Simulation summary

Within DFT-PBE, Ti3Ta3Al2C4 (P-3m1) is found to have a volume of the unit cell of 157.3 Å³ and a number of formula units Z of 1. Within WC, Pd5Pt (P4/mmm) is found to have a conventional cell volume (Z = 1) of 87.75 Å³. W4Mo2C3Si3 (P3m1) was studied in DFT-HSE06, where its volume of the unit cell (Z = 1) equals 147.6 Å³. PtFe (R-3m) was studied in EAM (force field), where its conventional cell volume (hexagonal axes, 6 atoms) equals 75.81 Å³. Within r2SCAN+D3(BJ), BiSeCl (Pnma) is found to have a volume of the unit cell of 335.4 Å³ and a number of atoms in the cell of 12. tetragonal WSi2 (I4/mmm) was studied in DFT-r2SCAN, where its volume of the conventional unit cell equals 80.52 Å³ and its number of formula units Z equals 2. Within DFT-PBEsol, Sn5Ge3Si4 (P3m1) is found to have a volume of the conventional unit cell (12 atoms) of 317.0 Å³. Tl3Fe2S4 (Pnma) was studied in DFT-r2SCAN, where its cell volume (Z = 4) equals 905.4 Å³. hematite (diiron trioxide) was studied in PET-OMat-S (machine-learned potential), where its unit cell volume (hexagonal axes, Z = 6) equals 318.9 Å³. Nb9O18I10 (P-1) was studied in r2SCAN+rVV10, where its cell volume V (74 atoms) equals 1801 Å³. NiRu7 (P-6m2) was studied in GFN1-xTB (tight binding), where its cell volume V (8 atoms) equals 111.0 Å³. Hf2GeSiO8 (I-4) was studied in DFT-PBE, where its unit cell volume equals 248.2 Å³ and its number of formula units Z equals 2. Nb3ZrN4 (Pm-3m) was studied in DFT-PBE, where its unit cell volume (8 atoms) equals 88.87 Å³. ordered Mg0.5Zn0.5O (R-3m) was studied in PET-MAD-S 1.6 (machine-learned potential), where its volume of the conventional unit cell (hexagonal axes, 12 atoms) equals 114.4 Å³ and its volume per atom equals 9.534 Å³. Within DFT-r2SCAN, HfSn3O8 (Pmn21) is found to have a unit-cell volume of 293.0 Å³, a number of formula units Z of 2 and a volume per atom of 12.21 Å³. Within r2SCAN+rVV10, CsScSn2O6 (P-31m) is found to have a cell volume V (Z = 1) of 186.6 Å³.